* Nb2Ru3Ge2 in R3m, rhombohedral, T/K = 300: r²SCAN κL 13 W/m·K, monoisotopic lattice thermal conductivity 14 W/m·K, lattice contribution to the thermal conductivity with 100 nm grains 8.9 W/m·K, thermal diffusivity α (lattice only) 5.4 mm²/s, volumetric heat capacity at constant volume 2.43 MJ/(m³ K), heat-capacity-weighted anharmonic linewidth-to-frequency ratio in percent 0.45
* NiFeTeO6 in P42nm, tetragonal, T/K = 300: r2SCAN+U κL 13 W/m·K, monoisotopic lattice thermal conductivity 13 W/m·K, lattice contribution to the thermal conductivity with 100 nm grains 8.5 W/m·K, thermal diffusivity α (lattice only) 4.4 mm²/s, volumetric heat capacity at constant volume 2.93 MJ/(m³ K), heat-capacity-weighted anharmonic linewidth-to-frequency ratio in percent 1.2
* Ba3MgRu2O9 in P-3m1, at 600 K: r²SCAN κL 3.3 W/m·K, monoisotopic lattice thermal conductivity 3.3 W/m·K, lattice contribution to the thermal conductivity with 100 nm grains 2.6 W/m·K, thermal diffusivity α (lattice only) 1.1 mm²/s, volumetric heat capacity at constant volume 2.99 MJ/(m³ K), heat-capacity-weighted anharmonic linewidth-to-frequency ratio in percent 4.2
* Ba(SCN)Cl in P21/m, monoclinic, T/K = 300: r²SCAN κL 1.3 W/m·K, monoisotopic lattice thermal conductivity 1.3 W/m·K, lattice contribution to the thermal conductivity with 100 nm grains 1.0 W/m·K, volumetric heat capacity at constant volume 1.44 MJ/(m³ K)
* Ba2Fe2O5 in Imma, orthorhombic, T/K = 300: r2SCAN+U phononic part of the thermal conductivity for heat flow along the crystallographic a axis 2.8 W/m·K, b-axis lattice thermal conductivity 1.5 W/m·K, c-axis phonon thermal conductivity kph 1.8 W/m·K
* Ba3BPS7 in Pnma, orthorhombic, T/K = 300: r2SCAN+rVV10 κL 0.69 W/m·K, monoisotopic lattice thermal conductivity 0.71 W/m·K, lattice contribution to the thermal conductivity with 100 nm grains 0.59 W/m·K, thermal diffusivity α (lattice only) 0.50 mm²/s, volumetric heat capacity at constant volume 1.40 MJ/(m³ K), heat-capacity-weighted anharmonic linewidth-to-frequency ratio in percent 4.1
* Sr3SF3 in R-3, at 300 K: r²SCAN κL 3.8 W/m·K, monoisotopic lattice thermal conductivity 3.8 W/m·K, lattice contribution to the thermal conductivity with 100 nm grains 2.5 W/m·K, thermal diffusivity α (lattice only) 2.2 mm²/s, volumetric heat capacity at constant volume 1.75 MJ/(m³ K), heat-capacity-weighted anharmonic linewidth-to-frequency ratio in percent 2.5
* double perovskite Ca2ScTaO6, T/K = 300: r²SCAN κL 5.0 W/m·K, monoisotopic lattice thermal conductivity 5.0 W/m·K, lattice contribution to the thermal conductivity with 100 nm grains 3.6 W/m·K, thermal diffusivity α (lattice only) 1.9 mm²/s, volumetric heat capacity at constant volume 2.67 MJ/(m³ K), heat-capacity-weighted anharmonic linewidth-to-frequency ratio in percent 2.2
* SbOF3 in P212121, orthorhombic, T/K = 300: r²SCAN phononic part of the thermal conductivity for heat flow along the crystallographic a axis 1.7 W/m·K, b-axis lattice thermal conductivity 1.7 W/m·K, c-axis phonon thermal conductivity kph 1.9 W/m·K
* Ba4AlSbO8 in Cmmm, orthorhombic, T/K = 300: r²SCAN phononic part of the thermal conductivity for heat flow along the crystallographic a axis 5.3 W/m·K, b-axis lattice thermal conductivity 4.1 W/m·K, c-axis phonon thermal conductivity kph 5.2 W/m·K
* AgInSiS4 in I-4, tetragonal, T/K = 300: r²SCAN phononic part of the thermal conductivity for heat flow along the crystallographic a axis 1.9 W/m·K, b-axis lattice thermal conductivity 1.9 W/m·K, c-axis phonon thermal conductivity kph 1.9 W/m·K
* LiBaAs in P-6m2, hexagonal, T/K = 300: r2SCAN+rVV10 κL 4.0 W/m·K, monoisotopic lattice thermal conductivity 4.0 W/m·K, lattice contribution to the thermal conductivity with 100 nm grains 2.9 W/m·K, thermal diffusivity α (lattice only) 2.8 mm²/s, volumetric heat capacity at constant volume 1.42 MJ/(m³ K), heat-capacity-weighted anharmonic linewidth-to-frequency ratio in percent 1.2
* BaAl2O4 in Ama2, orthorhombic, T/K = 300: r²SCAN κL 1.8 W/m·K, monoisotopic lattice thermal conductivity 1.8 W/m·K, thermal diffusivity α (lattice only) 0.90 mm²/s, volumetric heat capacity at constant volume 1.98 MJ/(m³ K)
* Sr6YAl(BO3)6 in R-3, rhombohedral, T/K = 600: r²SCAN κL 1.5 W/m·K, monoisotopic lattice thermal conductivity 1.5 W/m·K, lattice contribution to the thermal conductivity with 100 nm grains 1.3 W/m·K, thermal diffusivity α (lattice only) 0.49 mm²/s, volumetric heat capacity at constant volume 2.94 MJ/(m³ K), heat-capacity-weighted anharmonic linewidth-to-frequency ratio in percent 4.9
* Ga4CO4 in Cmc21, orthorhombic, T/K = 600: r²SCAN κL 8.5 W/m·K, monoisotopic lattice thermal conductivity 8.5 W/m·K, lattice contribution to the thermal conductivity with 100 nm grains 4.8 W/m·K, thermal diffusivity α (lattice only) 3.1 mm²/s, volumetric heat capacity at constant volume 2.78 MJ/(m³ K), heat-capacity-weighted anharmonic linewidth-to-frequency ratio in percent 1.9
* CsICl2 in R-3m, rhombohedral, T/K = 300: r2SCAN+rVV10 phononic part of the thermal conductivity for heat flow along the crystallographic a axis 0.57 W/m·K, b-axis lattice thermal conductivity 0.57 W/m·K, c-axis phonon thermal conductivity kph 1.0 W/m·K